When KNaNbOF<sub>5</sub> (P4/nmm, tetragonal) is calculated with r²SCAN, the first moment of the normalized potassium partial phonon density of states is 118 cm^-1, the first moment of the normalized sodium partial phonon density of states is 206 cm^-1, the first moment of the normalized niobium partial phonon density of states is 266 cm^-1, the first moment of the normalized oxygen partial phonon density of states is 411 cm^-1 and the first moment of the normalized fluorine partial phonon density of states is 274 cm^-1. When TeP<sub>2</sub>O<sub>6</sub>F<sub>2</sub> (P-3, trigonal) ((0001) biaxial strain, ε = +0.5%) is calculated with rVV10, the lowest zone-center optical phonon frequency (negative if imaginary) is 58.74 cm^-1. We ran r2SCAN+rVV10 on LaInTe<sub>2</sub> (Amm2, orthorhombic) and found that its distance to the convex hull is 0.0 meV atom⁻¹, its crystal binding energy relative to isolated atoms is 4.30 eV atom⁻¹, its theoretical density is 6.81 g/cm³ and its formation enthalpy with spin-orbit coupling is -1.322 eV atom⁻¹. We ran r²SCAN on elpasolite-type K<sub>2</sub>LiFeF<sub>6</sub> and found that its volume is 13 Å3/atom. We ran r2SCAN+rVV10 on NdTbCl<sub>3</sub> (C2/m, monoclinic) and found that its b-axis electron effective mass is 1.0 m0, its effective electron mass at 8° to the c direction is 1.7 m0 and its electron effective mass at 8° from the normal to the bc plane is 9.3 m0. When ordered Mg<sub>0.6</sub>Zn<sub>0.4</sub>Se (I-4m2, tetragonal) (uniaxial strain ∥ [110]: +3%) is calculated with LDA+U, the computed E<sub>g</sub> is 2.1 eV. When YCuMnGe<sub>2</sub> (I-4m2, tetragonal) is calculated with HISS, the B<sub>0</sub> is 90 GPa. We ran r²SCAN on BaIr<sub>8</sub>P<sub>4</sub> (I4/m, tetragonal) and found that its electronic density of states N(E<sub>F</sub>) with SO coupling is 0.34 per eV per atom.